Simulation summary

[DFT (r2SCAN)] Co1 Ru3 in P-6m2, (0001) surface, Co-terminated, with Ru beneath: work function φ = 4.47 eV
[DFT (r2SCAN)] Ir5 Mn1 in P2/m, (20-1) surface: work function φ = 5.32 eV
[DFT (PBEsol)] BaAg4Cd in Cmmm, (221) surface: work function φ = 3.25 eV
[DFT (r2SCAN)] LaScGe in I4/mmm, (103) surface, ending in Sc over Ge: work function φ = 3.36 eV